First-principles data

tetragonal TiNi5Ga2 (I4/mmm, tetragonal) / r²SCAN (remark: metallic, and in good metals electrons carry most of the heat) / bulk over shear modulus 2.23 / longitudinal sound speed 6.01 km/s / transverse sound speed 3.18 km/s / mean sound speed 3.56 km/s / Debye temperature 467 K / minimum lattice thermal conductivity 1.3 W/(m K)
triclinic NiS2F2 (P-1, triclinic) / r²SCAN+rVV10 (remark: metallic, and in good metals electrons carry most of the heat) / bulk over shear modulus 1.93 / longitudinal sound speed 4.49 km/s / transverse sound speed 2.49 km/s / mean sound speed 2.77 km/s / Debye temperature 337 K / minimum lattice thermal conductivity 0.88 W/(m K)
tetragonal ordered Sc3In0.5Al0.5 (P4/mmm, tetragonal) / r²SCAN (remark: metallic, and in good metals electrons carry most of the heat) / bulk over shear modulus 1.50 / longitudinal sound speed 5.74 km/s / transverse sound speed 3.41 km/s / mean sound speed 3.77 km/s / Debye temperature 397 K / minimum lattice thermal conductivity 0.87 W/(m K)
orthorhombic LaPdCu2Ga2 (Cmmm, orthorhombic) / r²SCAN (remark: metallic, and in good metals electrons carry most of the heat) / bulk over shear modulus 2.62 / longitudinal sound speed 4.46 km/s / transverse sound speed 2.24 km/s / mean sound speed 2.51 km/s / Debye temperature 289 K / minimum lattice thermal conductivity 0.74 W/(m K)
monoclinic Ta8W2Mo (C2/m, monoclinic) / r²SCAN (remark: metallic, and in good metals electrons carry most of the heat) / bulk over shear modulus 2.86 / longitudinal sound speed 4.45 km/s / transverse sound speed 2.17 km/s / mean sound speed 2.44 km/s / Debye temperature 281 K / minimum lattice thermal conductivity 0.73 W/(m K)
SrPd2AsP (I4mm) / r²SCAN (remark: metallic, and in good metals electrons carry most of the heat) / bulk over shear modulus 2.16 / longitudinal sound speed 4.73 km/s / transverse sound speed 2.53 km/s / mean sound speed 2.82 km/s / Debye temperature 316 K / minimum lattice thermal conductivity 0.77 W/(m K)
orthorhombic Tb3NiGe2 (Pnma, orthorhombic) / r²SCAN (remark: metallic, and in good metals electrons carry most of the heat) / bulk over shear modulus 1.71 / longitudinal sound speed 4.15 km/s / transverse sound speed 2.38 km/s / mean sound speed 2.64 km/s / Debye temperature 279 K / minimum lattice thermal conductivity 0.62 W/(m K)
monoclinic V5O12 (C2, monoclinic) / r²SCAN+U / bulk over shear modulus 1.87 / longitudinal sound speed 5.14 km/s / transverse sound speed 2.87 km/s / mean sound speed 3.20 km/s / Debye temperature 396 K / minimum lattice thermal conductivity 1.0 W/(m K)
orthorhombic MnNiPdPt (Pmmm, orthorhombic) / r²SCAN (remark: metallic, and in good metals electrons carry most of the heat) / bulk over shear modulus 2.21 / longitudinal sound speed 4.84 km/s / transverse sound speed 2.57 km/s / mean sound speed 2.87 km/s / Debye temperature 357 K / minimum lattice thermal conductivity 0.97 W/(m K)
monoclinic Na2CuV2O4F6·2H2O (P21/c, monoclinic) / r²SCAN / bulk over shear modulus 1.83 / longitudinal sound speed 5.10 km/s / transverse sound speed 2.87 km/s / mean sound speed 3.19 km/s / Debye temperature 436 K / minimum lattice thermal conductivity 1.3 W/(m K)
hexagonal HfAu6Zn6 (P6/mmm, hexagonal) / r²SCAN (remark: metallic, and in good metals electrons carry most of the heat) / bulk over shear modulus 3.10 / longitudinal sound speed 3.50 km/s / transverse sound speed 1.66 km/s / mean sound speed 1.87 km/s / Debye temperature 221 K / minimum lattice thermal conductivity 0.60 W/(m K)
FePd4Cu (Cmmm) / r²SCAN (remark: metallic, and in good metals electrons carry most of the heat) / bulk over shear modulus 2.91 / longitudinal sound speed 4.92 km/s / transverse sound speed 2.39 km/s / mean sound speed 2.68 km/s / Debye temperature 332 K / minimum lattice thermal conductivity 0.93 W/(m K)